| Compound | Symmetry | Case | Theory | Effective mass of electrons [m₀] |
|---|---|---|---|---|
| CsC4O3SF9 | P2_1, No. 4 | - | r²SCAN+rVV10 | 3.50 |
| C20H24N2O6S2 | P-1 | - | r²SCAN+rVV10 | 4.20 |
| In2SiTe6 | C2/c, No. 15 | - | r²SCAN+rVV10 | 0.62 |
| Ba3Al4O9 | R-3m, No. 166 | - | mTASK | 0.87 |
| BaLa2O4 | Fd-3m, No. 227 | - | r2SCAN meta-GGA | 0.52 |
| CsRb2OCl | Amm2, No. 38 | - | r²SCAN+rVV10 | 0.43 |
| V2O3F | Cmcm, No. 63 | - | r²SCAN+U | 1.80 |
| BaV13O18 | P1, No. 1 | - | r²SCAN+U | 16.00 |
| Sn2SeTe | - | sheet, +2% biaxial strain in its plane | HSE06 hybrid DFT | 0.18 |
| Ba2GdUO6 | C2/m, No. 12 | - | r²SCAN+U | 2.00 |
| Mg2HfGeO6 | R3 | +3.6% uniaxial strain along [0001] | DFT (PBEsol) | 0.43 |
| C16H18Br2N2NiO2S4 | P-1 | - | r²SCAN+rVV10 | 7.00 |
| high-temperature LaBO3 | - | - | r2SCAN meta-GGA | 3.00 |
| SnSc4Te7 | P-3m1, No. 164 | - | r²SCAN+rVV10 | 0.73 |
| Tl2PaI2Cl4 | C2/m | - | r²SCAN+rVV10 | 20.00 |
| Ba2Zn2O2SeTe | P3m1 | - | r2SCAN meta-GGA | 0.24 |